N₄H₁₈Te₂O₁₀F₆S₂ (#1) by r²SCAN+rVV10 => calculated minimum direct band gap 5.07 eV, calculated E_g^SOC 4.96 eV
UCe₃Rb₄Se₈ (#166) by r²SCAN+rVV10 => site-projected magnetic moment of Ce 1.03 Bohr magnetons, site-projected magnetic moment of U 2.70 Bohr magnetons
Zn3CdHgSeTe4 (Pm), -1.5% uniaxial strain along [010] by LDA => calculated bandgap energy 0.0 eV
NbInF3 (Pm-3m) by r²SCAN => atomic volume 16 Å3/atom
B19 IrW by r²SCAN => TCR at 300 K 0.36 % per K, electrical resistivity at 77 K 1.8 uOhm cm, resistivity of a 8 nm nanowire along the most favorable of the three axes at 300 K 18 uOhm cm, electronic mean free path λ at T = 300 K weighted by contribution to the current 7.8 nm, Drude relaxation time at 300 K 9.3 fs, electron thermal conductivity k_e at 300 K (WF law) 62 W/(m K)
Y₃As₂Se (#71), (010) face by r²SCAN => work function 2.9 eV
GaAg₂SbS₄ (#31), T = 300 K by r²SCAN => cubic anharmonic force as a percentage of the harmonic force at classical thermal displacements 23, % of heat-carrying phonon scattering from 4ph processes 17, percent of lattice heat conduction due to interband phonon tunneling 18
PaCeC₂ (#166) by HSE => E_f -0.4 eV per atom
InNiMg₄ (#15) by r²SCAN => average atomic basin volume of magnesium from Bader analysis 8.6 Å³, average atomic basin volume of nickel from Bader analysis 35.9 Å³, average atomic basin volume of indium from Bader analysis 51.8 Å³
K₂F₁₃ (#2) by r²SCAN => distance between nearest fluorine atoms 1.41 angstrom, nearest-neighbour bond length d(K–F) 2.67 angstrom
YBO2Se (Cmc21), -1.2% uniaxial strain along [010] by HSE => calculated minimum direct energy gap 3.883 eV, strain energy 0.667 meV per atom, uniaxial stress (+ tensile, − compressive) -0.778 GPa
C₁₉H₁₂ClF₃O₃ (#2) by r²SCAN+rVV10 shifted to the HSE06 gap => refractive index at 589 nm for light polarized at 36° to a 1.53, real part of the refractive index at 589 nm with the electric field 33° off the b axis 1.92, n at 589 nm along the indicatrix axis 30° from the crystallographic c axis 2.31
GaN, under uniaxial strain of +1.2% in the [1-100] direction by GGA-PBEsol => strain energy 1.422 meV per atom, uniaxial stress (+ tensile, − compressive) 3.429 GPa
HgNaBr₃ (#62) by r²SCAN+rVV10 => atomic volume 30 Å3/atom
MgRb₂Po₂ (#72) by r²SCAN => average electron effective mass 0.20 m₀
KNbO3/La0.5Bi0.5Al0.25In0.75O3 on La0.5Bi0.5Al0.25In0.75O3(001) by a dielectric-dependent hybrid with spin–orbit coupling => E_v(first layer) - E_v(second layer) -0.541 eV, calculated E_g(first layer) 2.828 eV, calculated E_g(second layer) 3.873 eV